[r2SCAN] B1 H1 K2 O2 (Cmc21): cell volume V (24 atoms) = 364.8 Å³, volume per atom = 15.20 Å³
[PET-MAD-S 1.6 (machine-learned potential)] C2 Ge2 Hf1 Si3 (Cmm2): volume of the conventional unit cell = 256.6 Å³, number of formula units Z = 2
[r²SCAN+D4] ZrO(SO4) (zirconyl sulfate) (C2/c): volume of the conventional unit cell (28 atoms) = 379.1 Å³
[PET-OMat-S (machine-learned potential)] Cu3 Ir2 Pt2 (P-1): unit-cell volume (7 atoms) = 97.26 Å³
[r2SCAN] B6 Fe12 Nd1 (R-3m): conventional cell volume (hexagonal axes, Z = 3) = 604.2 Å³, volume per atom = 10.60 Å³
[PET-MAD-S 1.6 (machine-learned potential)] Al1 N2 Sc1 (P2/m): volume of the conventional unit cell = 117.7 Å³, number of formula units Z = 3
[SevenNet-0 (machine-learned potential)] Cu1 Mo1 (P4/mmm): unit-cell volume = 27.65 Å³, number of atoms in the cell = 2
[r2SCAN] B2 Ba2 Ca1 O6 (C2/m): volume of the conventional unit cell (22 atoms) = 304.5 Å³, volume per atom = 13.84 Å³
[HSE06] Br6 Cs2 Mn1 Sr1 (Fm-3m): unit-cell volume (Z = 4) = 1479 Å³
[r2SCAN] Be1 S4 Zn3 (R3m): unit cell volume (hexagonal axes) = 439.1 Å³, number of formula units Z = 3
[HSEsol] Be2 Cs4 S3 Te1 (Pmc21): conventional cell volume = 624.2 Å³, number of formula units Z = 2
[PBEsol] InAl7N8 (Cm): volume of the unit cell = 353.1 Å³, number of formula units Z = 2, volume per atom = 11.04 Å³
[PET-OMAD-S (machine-learned potential)] chalcopyrite silver aluminum sulfide (I-42d): conventional cell volume (16 atoms) = 331.1 Å³
[PBEsol] Nb1 W3 (Ama2): unit cell volume = 261.6 Å³, number of formula units Z = 4, volume per atom = 16.35 Å³
[PBEsol] Au2 Cl2 Cs1 I1 (P21/m): volume of the conventional unit cell = 363.6 Å³, number of atoms in the cell = 12, volume per atom = 30.30 Å³
[HSE06+D3] Br1 C1 N1 (P4/nmm): unit-cell volume (Z = 2) = 149.7 Å³